According to r2SCAN+DMFT at 600 K with a fixed double counting, Nb3Mn5Al2 (I4/m) (double counting: fixed, bands: r2scan, kelvin: 600) has a minimum of the magnetic-ion character at the VBM and at the CBM (DMFT, 0 if gapless or if the gap is set by a wide band) of 0.00 %.

According to PBEsol+DMFT at 600 K with U = 5.4 eV and a fixed double counting, RbBa5Nb2Te10 (I422) (u: 5.4, double counting: fixed, bands: pbesol, kelvin: 600) has a minimum of the magnetic-ion character at the VBM and at the CBM (DMFT, 0 if gapless or if the gap is set by a wide band) of 0.00 %.

At the r2SCAN+DMFT at 600 K with U = 6.4 eV and a fixed double counting level, B20 manganese monogermanide (u: 6.4, double counting: fixed, bands: r2scan, kelvin: 600) shows a minimum of the magnetic-ion character at the VBM and at the CBM (DMFT, 0 if gapless or if the gap is set by a wide band) of 0.00 %.

At the PBEsol+DMFT at 600 K with a fixed double counting level, Nb₃GaC (Cmcm) shows a minimum of the magnetic-ion character at the VBM and at the CBM (DMFT, 0 if gapless or if the gap is set by a wide band) of 0.00 %.